Formula & Functional & Remark & Result \\
\hline
cubic CaO (100) on an orthorhombic BaSiO$_{3}$ (001) substrate & r²SCAN+rVV10 & - & W$_{sep}$ 0.567 J/m^2; smallest cross-interface atomic separation 2.42 Å; interface dipole barrier 0.544 eV \\
I41/a ZrGeO4(001) on Pnna GeAsSe(001) & r²SCAN+rVV10 & - & W$_{sep}$ 0.49 J/m^2; smallest cross-interface atomic separation 2.99 Å; interface dipole barrier 0.74 eV \\
Re(0001) on ZnO(10−10) (wurtzite structure) & r²SCAN+rVV10 & this method failed a lab check: a work of adhesion's change between two substrates & W$_{sep}$ 1.94 J/m^2; adhesion energy W$_{ad}$ (capped at twice the metal's surface energy) 1.94 J/m^2; contact angle (CA) 113 ° \\
monoclinic HfS$_{3}$ (001) on a tetragonal LuVO$_{4}$ (110) substrate & r²SCAN+rVV10 & - & W$_{sep}$ 0.25 J/m^2; smallest cross-interface atomic separation 2.91 Å; interface dipole barrier -0.28 eV \\
K(110) on TeO2(100) (paratellurite structure) & r²SCAN+rVV10 & the interface didn't stay intact; this method failed its lab check & W$_{sep}$ 2.96 J/m^2; adhesion energy W$_{ad}$ (capped at twice the metal's surface energy) 0.26 J/m^2; contact angle (CA) 0 ° \\
P6/mmm SrAg5(11-21) on R-3c Al2O3(01-12) & r²SCAN+rVV10 & this method failed a lab check: work of separation & W$_{sep}$ 1.07 J/m^2 \\
hexagonal WN (10-12) on a fcc Cu (100) substrate & r²SCAN+rVV10 & - & W$_{sep}$ 4.11 J/m^2; smallest cross-interface atomic separation 2.50 Å; contact potential difference Φ(film) − Φ(substrate) -0.183 eV \\
Pd (001) on top of Ta$_{2}$O$_{5}$ (110) & r²SCAN+rVV10 & this method failed a lab check: a work of adhesion's change between two substrates & W$_{sep}$ 1.25 J/m^2; adhesion energy W$_{ad}$ (capped at twice the metal's surface energy) 1.25 J/m^2; contact angle (CA) 114 ° \\
tetragonal Co$_{2}$B (101) on a tetragonal MnAl (001) substrate & r²SCAN+rVV10 & - & W$_{sep}$ 4.15 J/m^2; smallest cross-interface atomic separation 2.16 Å; contact potential difference Φ(film) − Φ(substrate) 0.74 eV \\
monoclinic In$_{6}$S$_{7}$ (001) on an orthorhombic InS (010) substrate & r²SCAN+rVV10 & - & W$_{sep}$ 0.783 J/m^2; smallest cross-interface atomic separation 2.54 Å; interface dipole barrier -1.07 eV \\
fcc Au (100) on an orthorhombic KO (010) substrate & r²SCAN+rVV10 & this method failed a lab check: work of separation & W$_{sep}$ 0.601 J/m^2 \\
rhombohedral Pt$_{3}$Te$_{4}$ (0001) on a monoclinic HfS$_{3}$ (001) substrate & r²SCAN+rVV10 & this method failed a lab check: work of separation & W$_{sep}$ 0.34 J/m^2 \\
monoclinic As$_{2}$Te$_{3}$ (100) on a cubic BaSnO$_{3}$ (100) substrate & r²SCAN+rVV10 & - & W$_{sep}$ 0.324 J/m^2; smallest cross-interface atomic separation 2.97 Å; interface dipole barrier -0.716 eV \\
WC-type ZrTe (10-11) on a cubic CdSe (110) substrate & r²SCAN+rVV10 & this method failed a lab check: work of separation & W$_{sep}$ 1.48 J/m^2 \\
tetragonal BaSrTi$_{2}$O$_{6}$ (110) [perovskite (100)] on a cubic Ba$_{2}$MgWO$_{6}$ (100) substrate & r²SCAN+rVV10 & - & W$_{sep}$ 2.91 J/m^2; smallest cross-interface atomic separation 1.86 Å; interface dipole barrier 2.63 eV \\
Ama2 Sr2SnS4(010) on Pn-3m Cu2O(110), fit 2 & r²SCAN+rVV10 & - & W$_{sep}$ 1.21 J/m^2; smallest cross-interface atomic separation 2.10 Å; interface dipole barrier -0.529 eV \\
Zn (0001) on top of Al-terminated Ti$_{2}$AlC (0001) & r²SCAN+rVV10 & - & W$_{sep}$ 1.73 J/m^2; contact angle (CA) 0 °; metal–substrate distance 2.29 Å \\
Im-3m Mo(100) on Fm-3m NbC(100) & r²SCAN+rVV10 & - & W$_{sep}$ 5.63 J/m^2; smallest cross-interface atomic separation 2.07 Å; contact potential difference Φ(film) − Φ(substrate) 0.152 eV \\
body-centered tetragonal In (001) on an orthorhombic LaOS (111) substrate & r²SCAN+rVV10 & this method failed a lab check: work of separation & W$_{sep}$ 0.667 J/m^2 \\
rhombohedral Bi (01-12) on a perovskite Ti$_{3}$AlN (100) substrate & r²SCAN+rVV10 & - & W$_{sep}$ 1.70 J/m^2; smallest cross-interface atomic separation 2.93 Å; contact potential difference Φ(film) − Φ(substrate) -0.13 eV \\
P63/mmc Cd(10-10) on R-3m B13C2(01-15) & r²SCAN+rVV10 & - & W$_{sep}$ 2.04 J/m^2; smallest cross-interface atomic separation 2.26 Å; contact potential difference Φ(film) − Φ(substrate) -1.35 eV \\
trigonal SrMg$_{2}$As$_{2}$ (0001) on a cubic LaAlO$_{3}$ (110) substrate & r²SCAN+rVV10 & - & W$_{sep}$ 1.09 J/m^2; smallest cross-interface atomic separation 1.96 Å; interface dipole barrier 0.0219 eV \\
perovskite SrBiO$_{3}$ (10-1) on a monoclinic As$_{2}$Se$_{3}$ (010) substrate & r²SCAN+rVV10 & - & W$_{sep}$ 0.54 J/m^2; smallest cross-interface atomic separation 1.73 Å; interface dipole barrier -0.98 eV \\